Compound, Space group, System, Theory, Remark, Result
Ag3Ir, Pm-3m, -, WC, doubtful: it includes the strain energy of another functional's geometry, ΔE_mix vs. Fm-3m Ir and Fm-3m Ag 413.7 meV per atom
K3BSe3, R3m, -, HSE06 hybrid DFT, -, net magnetization 0.0 Bohr magnetons per atom
HfSiC2, P-4m2, -, GGA-PBE, -, lowest zone-center optical phonon frequency (negative if imaginary) 213.9 cm^-1
BaZrN2, P4/nmm, -, r2SCAN+rVV10, -, density 5.89 g/cm³; formation energy with respect to competing phases -135 meV per atom; atomisation energy per atom 6.05 eV per atom
B2 LuIr, Pm-3m, -, r2SCAN meta-GGA, -, formation energy with respect to competing phases -108 meV per atom
Hf2VB6, R-3m, -, PET-OMAD-S (machine-learned potential), -, enthalpy of formation -0.9 eV per atom
Pd5AuBi4, Pmm2, NM calculation, r2SCAN meta-GGA, -, density 12.51 g/cm³; atomisation energy per atom 3.49 eV per atom; electronic DOS g(EF) 0.402 per eV per atom
ZnGa2P4, P21, -, r2SCAN meta-GGA, -, average volume per atom 20 Å³ per atom
TaW3, P4/mmm, -, PET-OMat-S (machine-learned potential), -, average volume per atom 17 Å³ per atom
Mg3Ni20P6, Fm-3m, -, r2SCAN meta-GGA, -, average volume per atom 11 Å³ per atom
RbO2, I4/mmm, -, r2SCAN meta-GGA, -, "bulk resistivity × MFP, basal plane 22.80 10⁻¹⁶ Ω m²; ρ0λ along c 7.447 10⁻¹⁶ Ω m²"
Ba2NiC2, P-3m1, -, r2SCAN meta-GGA, -, max. atomic moment 0.15 μB; magnetisation μ0M 0.12 T; absolute spin polarisation at the Fermi level 15 %
WSi, P-6m2, -, GGA-PBEsol, -, average volume per atom 15 Å³ per atom
TaI3Br, Pm, -, HSE06 with spin-orbit coupling, -, CBM Rashba splitting coefficient calculated with HSE06 0.04 eV Å; HSE06 VBM valley splitting 0.000 meV; difference between the minimum direct gap and the fundamental gap (HSE06+SOC) 0.39 eV
Sn3Ge2SiN8, Pm, "neutral Sn vacancy (site 1 of 3), simulation box of 28 atoms", DFT-LDA, -, computed ε(lowest unoccupied) − ε(highest occupied) 0.000 eV
rhombohedral BaTiO3, -, -, r2SCAN meta-GGA, -, energy liberated by reaction with solid H2O 0.00 eV per molecule